* Mg₂PtCuIn₂ intermetallic (Fdd2, No. 43): GGA-PBE formation energy from the elements -0.33 eV per atom
* 2H-stannic sulfide: PBEsol on HSE06 bands+SOC 300 K electron mobility averaged over x, y and z 73.82 cm²/(V s), in-plane (basal) electron mobility at 300 K 78.12 cm²/(V s), electron mobility along the c axis at 300 K 65.23 cm²/(V s), orientation-averaged mobility of holes at 300 K 17.49 cm²/(V s), 300 K ab-plane hole mobility μ_h 5.978 cm²/(V s), hole mobility along the c axis at 300 K 40.50 cm²/(V s) [measured: electron mobility 50 cm²/(V s) (single crystal), electron mobility 18 cm²/(V s) (Hall mobility, n-type)]